First-principles data

PET-MAD-S 1.6 (machine-learned potential) predicts that salt of tartar in P6₃/mcm has a cell volume (12 atoms) of 178.6 Å³.
GGA-PBEsol gives tantalum disilicide in Fddd a volume of the conventional unit cell (24 atoms) of 346.2 Å³.